Computed values

Q: What does HSE06 hybrid DFT give for Li<sub>2</sub>WO<sub>3</sub>(TeO<sub>3</sub>) (P2<sub>1</sub>/c, no. 14)?
A: The unit cell volume is 490.0 Å³ and the number of formula units Z is 4.

Task: estimate the r²SCAN+D3(BJ)-ATM result for ordered Ga<sub>0.2</sub>In<sub>0.8</sub>N (Imm2, no. 44).
Answer: unit cell volume 291.6 Å³, number of atoms in the cell 20 and volume per atom 14.58 Å³

Q: What does r²SCAN+rVV10 give for Tl<sub>2</sub>CaThTe<sub>4</sub> (I-42m, no. 121)?
A: The unit cell volume is 538.4 Å³ and the number of formula units Z is 2.

Q: What does r2SCAN meta-GGA give for Na<sub>3</sub>BiMg<sub>2</sub>O<sub>6</sub> (C2/m, no. 12)?
A: The unit cell volume is 271.0 Å³ and the number of atoms in the cell is 24.

Q: What does r²SCANh give for CaMg7Zn4O12 (P3m1)?
A: The unit cell volume (24 atoms) is 233.8 Å³.

Q: What does r2SCAN meta-GGA give for InAl2F9 (P-3c1)?
A: The unit cell volume is 283.7 Å³ and the number of formula units Z is 2.

Task: estimate the DFT (PBEsol) result for Bi-V.
Answer: unit cell volume (2 atoms) 60.06 Å³

Q: What does HISS give for AlB2-type MnB<sub>2</sub>?
A: The unit cell volume (3 atoms) is 25.43 Å³.

Q: What does MACE-MPA-0 (machine-learned potential) give for BaSnPb<sub>2</sub>O<sub>6</sub> (P4/mmm, no. 123)?
A: The unit cell volume (10 atoms) is 159.9 Å³.

Task: estimate the MACE-MPA-0 (machine-learned potential) result for NaCdSi (P4/nmm, no. 129).
Answer: unit cell volume 145.2 Å³ and number of atoms in the cell 6

Q: What does DFT-LDA give for SrCd<sub>2</sub>Si<sub>2</sub> (I4/mmm, no. 139)?
A: The unit cell volume (Z = 2) is 211.8 Å³.

Q: What does MACE-MPA-0 (machine-learned potential) give for SrFe<sub>2</sub>P<sub>4</sub>O<sub>14</sub> (P-1, no. 2) (remark: not the ground state)?
A: The unit cell volume is 270.7 Å³ and the number of atoms in the cell is 21.